Calculations on PbTe (P63/mmc) (-1% uniaxial strain along [0001]) with PBEsol0 yield a strong optical absorption onset E_onset at 10 μm⁻¹ of 2.245 eV, a reflectance (589 nm) of 46.41 %, an optical constant n at 589 nm of 5.266, a k at 589 nm of 0.198, an optical constant n at 193 nm of 0.720 and a k at 193 nm of 2.238. When unstrained PbTe (Fm-3m) is measured, the refractive index is 5.76 (at 8266 nm). Calculations on Cd2CuGaS4 (Pmn21) with M11 yield a strong optical absorption onset E_onset at 10 μm⁻¹ of 7.179 eV, a reflectance (589 nm) of 10.33 %, an optical constant n at 589 nm of 1.947, an optical constant n at 193 nm of 2.257 and a k at 193 nm of 0.000. With SCAN, we obtain for BeHg3S3Te (Amm2) a strong optical absorption onset E_onset at 10 μm⁻¹ of 1.973 eV, a reflectance (589 nm) of 30.17 %, an optical constant n at 589 nm of 3.314, a k at 589 nm of 0.611, an optical constant n at 193 nm of 2.111 and a k at 193 nm of 1.567. Calculations on CaS3Sn2 (I4/mmm) with HSE06 (remark: doubtful: the k-mesh, or the interpolation on it, may be too coarse) yield a strong optical absorption onset E_onset at 10 μm⁻¹ of 1.119 eV. With HSE06, we obtain for S6SeTeZn8 (Pm) a strong optical absorption onset E_onset at 10 μm⁻¹ of 3.985 eV, a reflectance (589 nm) of 19.83 %, an optical constant n at 589 nm of 2.605, a k at 589 nm of 0.015, an optical constant n at 193 nm of 3.402 and a k at 193 nm of 1.626. Calculations on SrCuSeF (P4/nmm) (+1.5% biaxial strain in the (001) plane) with PBEsol yield a strong optical absorption onset E_onset at 10 μm⁻¹ of 2.428 eV, a reflectance (589 nm) of 24.91 %, an optical constant n at 589 nm of 2.960, a k at 589 nm of 0.293, an optical constant n at 193 nm of 2.120 and a k at 193 nm of 2.106. With PBEsol, we obtain for GeO8SiTi2 (I-4m2) (with the lattice vectors of Zr2SiGeO8) a strong optical absorption onset E_onset at 10 μm⁻¹ of 2.547 eV, a reflectance (589 nm) of 24.77 %, an optical constant n at 589 nm of 2.982, a k at 589 nm of 0.002, an optical constant n at 193 nm of 1.308 and a k at 193 nm of 1.605. Calculations on Au2Na2PRb2Sb (Pm) with PBEsol yield a strong optical absorption onset E_onset at 10 μm⁻¹ of 1.409 eV, a reflectance (589 nm) of 39.70 %, an optical constant n at 589 nm of 3.765, a k at 589 nm of 1.506, an optical constant n at 193 nm of 1.047 and a k at 193 nm of 1.321. With r2SCAN, we obtain for Hf2O6PbSr (Imm2) a strong optical absorption onset E_onset at 10 μm⁻¹ of 4.479 eV, a reflectance (589 nm) of 15.19 %, an optical constant n at 589 nm of 2.278, a k at 589 nm of 0.000, an optical constant n at 193 nm of 2.623 and a k at 193 nm of 1.322. Calculations on InMg2O6Sb (R3) (+2% uniaxial deformation along [0001], cell otherwise fixed) with r2SCAN yield a strong optical absorption onset E_onset at 10 μm⁻¹ of 4.013 eV, a reflectance (589 nm) of 10.56 %, an optical constant n at 589 nm of 1.963, a k at 589 nm of 0.000, an optical constant n at 193 nm of 1.987 and a k at 193 nm of 0.567. Calculations on As2Ba3S8 (P-3m1) with LDA yield a strong optical absorption onset E_onset at 10 μm⁻¹ of 2.851 eV, a reflectance (589 nm) of 22.96 %, an optical constant n at 589 nm of 2.828, a k at 589 nm of 0.177, an optical constant n at 193 nm of 2.008 and a k at 193 nm of 2.073. With HSE06, we obtain for MgMoN2 (P63mc) a strong optical absorption onset E_onset at 10 μm⁻¹ of 2.245 eV, a reflectance (589 nm) of 36.41 %, an optical constant n at 589 nm of 4.038, a k at 589 nm of 0.144, an optical constant n at 193 nm of 2.983 and a k at 193 nm of 2.462. Calculations on Cl6NaRb2Sc (Fm-3m) (with the lattice vectors of Rb2NaAlCl6) with TASK yield a strong optical absorption onset E_onset at 10 μm⁻¹ of 5.472 eV, a reflectance (589 nm) of 5.979 %, an optical constant n at 589 nm of 1.647, a k at 589 nm of 0.000, an optical constant n at 193 nm of 1.392 and a k at 193 nm of 0.419. Calculations on BiSeI (P21/m) with MVS yield a strong optical absorption onset E_onset at 10 μm⁻¹ of 2.948 eV, a reflectance (589 nm) of 25.84 %, an optical constant n at 589 nm of 3.067, a k at 589 nm of 0.000, an optical constant n at 193 nm of 0.890 and a k at 193 nm of 1.782. With DSH+SOC, we obtain for gamma-O2Te (uniaxial [001] strain of -1%) a strong optical absorption onset E_onset at 10 μm⁻¹ of 5.536 eV, a reflectance (589 nm) of 11.93 %, an optical constant n at 589 nm of 2.056, a k at 589 nm of 0.000, an optical constant n at 193 nm of 2.693 and a k at 193 nm of 0.964. Experimentally, unstrained O2Te (paratellurite, P41212) has a refractive index of 2.41 (single crystal). With HSE06, we obtain for Ba2La2O5 (P21/c) a strong optical absorption onset E_onset at 10 μm⁻¹ of 5.798 eV, a reflectance (589 nm) of 11.55 %, an optical constant n at 589 nm of 2.029, a k at 589 nm of 0.000, an optical constant n at 193 nm of 2.823 and a k at 193 nm of 0.555.